Simulation summary

Q: What does r²SCAN give for a CaRh2Si2(101) slab (I4/mmm) (Ca termination above Rh and, on the other side, Rh termination above Si)?
A: The average surface formation energy is 1.84 J m-2 and the tensile surface stress averaged over both faces and all in-plane directions is 1.0 N/m.

Task: estimate the r²SCAN result for an Ir3Rh(001) slab (I4/mmm) (2 Ir termination above RhIr and, on the other side, RhIr termination above 2 Ir).
Answer: average surface formation energy 3.08 J m-2 and tensile surface stress averaged over both faces and all in-plane directions 3.2 N/m

Q: What does r²SCAN give for a kesterite copper zinc tin selenide(001) slab (I-4) (half a plane of CuZn termination above 2 Se)?
A: The average surface formation energy is 0.71 J m-2 and the tensile surface stress averaged over both faces and all in-plane directions is -0.2 N/m.

Task: estimate the r²SCAN result for an Al2CV3(100) slab (P4132) (VC termination above Al and, on the other side, Al termination above V).
Answer: average surface formation energy 2.76 J m-2 and tensile surface stress averaged over both faces and all in-plane directions 1.3 N/m

Task: estimate the r2SCAN+rVV10 result for a SbYZr(110) slab (I4/mmm) (Zr termination above YSb and, on the other side, YSb termination above Zr).
Answer: average surface formation energy 1.40 J m-2 and tensile surface stress averaged over both faces and all in-plane directions 1.0 N/m

Task: estimate the r²SCAN result for an Al2Co3Mo(001) slab (P4/mmm) (Al termination above Co and, on the other side, Co termination above Mo).
Answer: average surface formation energy 2.66 J m-2 and tensile surface stress averaged over both faces and all in-plane directions 1.0 N/m

Q: What does r²SCAN give for a RuSi2(001) slab (Cmce) (half a plane of Si termination above 2 Ru and, on the other side, half a plane of Si termination above Ru)?
A: The average surface formation energy is 2.08 J m-2 and the tensile surface stress averaged over both faces and all in-plane directions is 1.2 N/m.

Q: What does r²SCAN give for a filled skutterudite Fe4P12Tb(211) slab (P termination above TbFe2 and, on the other side, P termination above P and P)?
A: The average surface formation energy is 1.79 J m-2 and the tensile surface stress averaged over both faces and all in-plane directions is 0.2 N/m.

Task: estimate the r²SCAN result for the (110) surface of La3NbO7 (Cmcm) (ending in half a plane of O over O and, on the other side, ending in half a plane of O over 3 O).
Answer: average surface formation energy 0.86 J m-2, filled surface-state level above E_v 0.29 eV and tensile surface stress averaged over both faces and all in-plane directions 1.3 N/m

Task: estimate the r²SCAN result for an A15 Nb3Rh(100) slab (half a plane of Nb termination above Nb2Rh).
Answer: average surface formation energy 2.68 J m-2 and tensile surface stress averaged over both faces and all in-plane directions 2.9 N/m

Task: estimate the r²SCAN result for a Co5PtS8(111) slab (F-43m) (half a plane of Co termination above Pt and, on the other side, half a plane of Co termination above Co and 3 S).
Answer: average surface formation energy 1.08 J m-2 and tensile surface stress averaged over both faces and all in-plane directions -0.1 N/m

Q: What does r²SCAN give for an Al2Ba3Sn2(011) slab (Immm) (Ba termination above Ba and Sn and, on the other side, Ba termination above Sn)?
A: The average surface formation energy is 0.75 J m-2 and the tensile surface stress averaged over both faces and all in-plane directions is 0.4 N/m.

Q: What does r²SCAN give for an InNi2SbZr2(112) slab (I-42d) (2 Zr termination above 2 Ni and, on the other side, InSb termination above 2 Ni)?
A: The average surface formation energy is 1.79 J m-2 and the tensile surface stress averaged over both faces and all in-plane directions is 1.1 N/m.

Task: estimate the r²SCAN result for a GeSi64(100) slab (P-43m) (8 Si termination above 8 Si, 8 Si, 8 Si, 8 Si, 8 Si and 8 Si and, on the other side, GeSi8 termination above 8 Si).
Answer: average surface formation energy 1.26 J m-2 and tensile surface stress averaged over both faces and all in-plane directions 1.0 N/m

Q: What does r²SCAN give for a L12 InPt3(110) slab (Pm-3m) (PtIn termination above 2 Pt and, on the other side, 2 Pt termination above PtIn)?
A: The average surface formation energy is 1.72 J m-2 and the tensile surface stress averaged over both faces and all in-plane directions is 1.1 N/m.

Task: estimate the r²SCAN result for a CuKS4Y2(001) slab (Cmcm) (S termination above Y and, on the other side, KCuS termination above S).
Answer: average surface formation energy 0.55 J m-2, filled surface-state level above E_v 0.15 eV and tensile surface stress averaged over both faces and all in-plane directions 0.0 N/m